We ran r²SCAN on GeSi3 (R3m) (-1.6% biaxial strain in the (0001) plane) and found that its strain normal to the (0001) plane is 0.627 %.
When TiAg$_{3}$ (P6$_{3}$/mmc, #194) ((0001) in-plane biaxial strain of -1%) is calculated with PBEsol, the strain normal to the (0001) plane is 0.733 %.
We ran HSE06 on KNa$_{2}$YCl$_{6}$ (R3, #146) ((0001) in-plane biaxial strain of -1.5%) and found that its strain normal to the (0001) plane is 1.488 %.